Simulation summary

r2SCAN meta-GGA predicts that BaPd2Si (space group Pnma, no. 62) has a reflection dip wavelength λ_dip of 450 nm and a R_min at the reflectivity dip of 38 %.
r2SCAN meta-GGA predicts that Ti3RhIr2Ga3 (space group P-62m) has a reflection dip wavelength λ_dip of 410 nm and a R_min at the reflectivity dip of 46 %.
r2SCAN meta-GGA gives Sr2MgAg3 (space group Cm, no. 8) a reflection dip wavelength λ_dip of 720 nm and a R_min at the reflectivity dip of 67 %.
r2SCAN meta-GGA predicts that Ca5Pb3 (space group P63/mcm, no. 193) has a reflection dip wavelength λ_dip of 580 nm and a R_min at the reflectivity dip of 42 %.
r2SCAN meta-GGA gives Ag2ZnIn (space group P4mm, no. 99) a reflection dip wavelength λ_dip of 510 nm and a R_min at the reflectivity dip of 73 %.
r2SCAN meta-GGA predicts that Sc5Pt4Cu (space group P4/mmm) has a reflection dip wavelength λ_dip of 430 nm and a R_min at the reflectivity dip of 18 %.
r2SCAN meta-GGA gives LaPtAu (space group C2/m, no. 12) a reflection dip wavelength λ_dip of 620 nm and a R_min at the reflectivity dip of 42 %.
r2SCAN meta-GGA predicts that AcAsO (space group Cmcm, no. 63) has a reflection dip wavelength λ_dip of 550 nm and a R_min at the reflectivity dip of 14 %.